Calculations on 10^19 cm⁻³ Na-doped SnSe from growth at 700 °C and anion share 1 with our DFT code (r2SCAN) (remark: in holes, at the solubility limit) yield a log₁₀ of the upper limit on doping in cm⁻³ of 20.68.

With VASP (PBEsol with hybrid band edges), we obtain for 10^19.55 cm⁻³ Ga-doped silicon grown at a temperature of 400 °C (remark: in holes, at the solubility limit) a log₁₀ of the upper limit on doping in cm⁻³ of 17.40.

With VASP (PBEsol with hybrid band edges), we obtain for 10^18.5 cm⁻³ Be-doped GaAs from growth at 900 °C and anion share 0.5 (remark: in holes, at the solubility limit) a log₁₀ of the upper limit on doping in cm⁻³ of 20.10.